First-principles data

compound & symmetry & functional & remark & formation energy [eV atom⁻¹] & measured \\
\hline
CaIn$_{2}$ & P6$_{3}$/mmc, #194 & PET-MAD-S 1.6 (machine-learned potential) & - & -0.6 & - \\
CsLi$_{2}$(OH)$_{3}$ & P2$_{1}$/m, #11 & DFT (r2SCAN) & - & -1.6 & - \\
NiCu3 & P-6m2 & DFT (r2SCAN) & - & 0.0 & - \\
BaPbCu$_{4}$O$_{6}$ & C222$_{1}$, #20 & DFT (r2SCAN) & - & -1.2 & - \\
AgMnCl$_{3}$ & R32, #155 & r2SCAN+rVV10 & - & -1.2 & - \\
LuWO$_{4}$Cl & P$\bar{1}$, #2 & DFT (r2SCAN) & - & -2.8 & - \\
AsGaSe$_{2}$Te & R3m, #160 & PET-OMat-S (machine-learned potential) & doubtful: it includes the strain energy of another functional's geometry & -0.1 & - \\
Sr4AuN2I & R-3m & DFT (r2SCAN) & - & -1.0 & - \\
Pt$_{3}$B$_{2}$ & Pbcn, #60 & DFT (r2SCAN) & - & -0.2 & - \\
Tl$_{2}$P$_{2}$S$_{6}$ & Immm, #71 & r2SCAN+rVV10 & - & -0.4 & - \\
Cd(OH)$_{2}$ & Cmc2$_{1}$, #36 & r2SCAN+rVV10 & - & -1.2 & Cd(OH)2 (hexagonal, P-3m1): formation enthalpy = -561 kJ/mol (298 K) \\
BaPb$_{5}$ & P6/mmm, #191 & r2SCAN+rVV10 & - & -0.3 & - \\